Simulation summary

With DFT (PBEsol), we obtain for the (001) facet of Pt₄Ru (space group Immm) (t_film = 13.8 Å) a surface energy σ of 2.1 J m-2.
With r2SCAN+rVV10, we obtain for the (101̄7) facet of AuBa₂BrO₂ (space group R3̄m) a surface energy σ of 0.5 J m-2.
Calculations on the (110) facet of rutile-type O₂Ta with DFT (r2SCAN) yield a surface energy σ of 1.3 J m-2.
Calculations on the (001) facet of Ge₂Ru₂Y (space group I4/mmm) (alternative termination) with DFT (r2SCAN) yield a surface energy σ of 1.4 J m-2.
With r2SCAN+rVV10, we obtain for the (001) surface of PbIF (space group P4/nmm) a surface energy σ of 0.1 J m-2.
Calculations on the (010) facet of AgAlSSe (space group Cc) (t_film = 8.3 Å) with DFT (PBE) yield a surface energy σ of 0.4 J m-2.
With r2SCAN+rVV10, we obtain for the (211) facet of rock-salt MnTe (space group Fm3̄m) (remark: perhaps lowered by a distortion) a surface energy σ of 0.6 J m-2.
With SevenNet-0 (machine-learned potential), we obtain for the (100) surface of RhIrO4 (space group Cmmm) (9.6 Å film) a surface energy σ of 1.0 J m-2.
With PET-MAD-S 1.6 (machine-learned potential), we obtain for the (001) facet of δ-NTi (t_film = 8.4 Å) a surface energy σ of 1.3 J m-2.
Calculations on the (0001) facet of CdCuI₃ (space group P3̄m1) with optB86b-vdW yield a surface energy σ of 0.1 J m-2.
Calculations on the (001) facet of orthorhombic CaCl₂ (space group Pnnm) (t_film = 8.2 Å) with DFT (r2SCAN) yield a surface energy σ of 0.4 J m-2.
With DFT (r2SCAN), we obtain for the (0001) facet of BaCu₈Sc (space group R3̄m) a surface energy σ of 0.7 J m-2.